SiC2N4 (Pn-3m) by MACE-MPA-0 (machine-learned potential) → bulk modulus 113 GPa